Al₃In₅N₈ (C2/m)
functional: r2SCAN
unit cell volume: 353.1 Å³
number of formula units Z: 2

Zr₄CN₂ (I4/mmm)
functional: r2SCAN
unit cell volume (Z = 2): 198.9 Å³

AuAg2Sn (P3m1)
functional: r2SCAN
volume of the unit cell: 78.14 Å³
number of atoms in the cell: 4

RuNiMg₂Ge₂ (Ibam)
functional: r2SCAN
unit-cell volume (Z = 4): 394.3 Å³